DFT (r2SCAN) gives NpCu5Al7 (Imm2) an energy above the convex hull of 0.0 meV/atom, an energy of cohesion of 4.10 eV atom⁻¹, a DOS at the Fermi level of 0.24 per eV per atom, a band-structure Sommerfeld coefficient γ_band of 7.3 mJ/(mol K²), a theoretical density of 6.46 g/cm^3 and a formation energy per atom including spin-orbit coupling of -0.325 eV atom⁻¹.